HSEsol gives hcp Gd a cell volume V of 66.54 Å³ and a number of atoms in the cell of 2.
r²SCAN gives tetragonal InTlSe2 a volume of the unit cell (16 atoms) of 461.6 Å³.